Computed values

Formula, Space group, System, Theory, Result
C₉H₁₅NO₇S, P1, -, r²SCAN+rVV10, energy above hull 252 meV/atom; cohesive energy 4.46 eV/atom; density 1.68 g/cm³
TiHfAsP, P3̄m1, -, r²SCAN, mean Bader basin volume (Hf) 13.4 Å³; mean Bader basin volume (Ti) 10.1 Å³; mean Bader basin volume (As) 24.5 Å³; mean Bader basin volume (P) 22.0 Å³
AlY₃O₆, Cmc2₁, -, perturbation theory (r²SCAN), "electronic permittivity, as AMSET was given it 3.7"
barium hypomanganate, R3̄m, "neutral Mn vacancy, under manganese-rich conditions", r²SCAN+U, defect formation energy 8.14 eV